Simulation summary

compound  symmetry  method  result
Al2TiGe  I4/mmm, #139  r2SCAN, harmonic, at constant volume  harmonic heat capacity at 298 K by r2SCAN 89.2 J/(mol K)
ZnAg2Mg4  R-3m, #166  r2SCAN meta-GGA  energy above hull 65 meV/atom; cohesive energy 2.11 eV/atom; states at Fermi level 0.29 per eV per atom; unenhanced Sommerfeld coefficient 4.76 mJ/(mol K²); density 4.57 g/cm³
HfTa3Nb4  Cmmm  PBEsol+DMFT  electronic heat capacity coefficient γ 33.856 mJ/(mol K²)
La2Pd6GeB  R-3m  r2SCAN meta-GGA  energy above hull 51 meV/atom; cohesive energy 5.01 eV/atom; states at Fermi level 0.68 per eV per atom; unenhanced Sommerfeld coefficient 16.0 mJ/(mol K²); density 9.01 g/cm³